Simulation summary

crystal	symmetry	system	theory	remark	result
InGaSb (In content 50%)/In0.0625Al0.1875Ga0.75Sb heterojunction, coherently strained to (001)-oriented In0.25Al0.75Sb	-	-	HSE06 with spin–orbit coupling	-	conduction-band offset (In0.0625Al0.1875Ga0.75Sb minus In0.5Ga0.5Sb) 0.167 eV; valence-band offset (In0.5Ga0.5Sb minus In0.0625Al0.1875Ga0.75Sb) 0.0677 eV; computed band gap of In0.5Ga0.5Sb 0.271 eV; computed band gap of In0.0625Al0.1875Ga0.75Sb 0.506 eV
Au3 In1 Mg2 Y3(011) surface	Amm2, orthorhombic	terminated by Y over Y and Au	r²SCAN	-	E_vac − EF 2.80 eV
Ga3BO6	Pnma	temperature: 300	r²SCAN	-	c-axis phonon thermal conductivity κph at room temperature (Boltzmann transport equation, r²SCAN meta-GGA) 6.12 W/mK
Ag5 Lu4 Zr1	P4/mmm, tetragonal	+5.4% shear deformation between [001] and [110]	HISS	-	average DOS within approximately ±0.2 eV of the Fermi level 0.576 states/eV per atom; energy relative to the unstrained structure 9.430 meV per atom; shear component of the stress tensor 2.401 GPa
Bi2 Cs1 Dy1 Se5(001) surface	Pnma, orthorhombic	-	r2SCAN+rVV10	4f levels left out	surface ionization potential 5.56 eV
Ag3 Cd1 In4 Sr4	Pm, monoclinic	-	r²SCAN	-	atomic volume 28.0 Å³ per atom
ordered MoSe0.5S1.5	P3m1, trigonal	free holes	r2SCAN with spin–orbit coupling	The undoped crystal's own electrons and holes change the coefficient by 10 μV/K or more up to 10¹⁹ per cm³ at 900 K, and the second set's often at heavier doping and lower temperature too. Those values hang on the gap, and on giving electrons and holes the same relaxation time. r2SCAN usually makes a gap too narrow. HSE06 gives these bands a gap of 1.16 eV	maximum PF/τ at 900 K with a Seebeck coefficient of at least 100 μV/K in magnitude 16 ×10¹⁰ W/(m K² s)
HfFe2Si2	I4/mmm	-	r²SCAN	-	ρλ product along the least favorable axis 28.9 ×10⁻¹⁶ Ω m²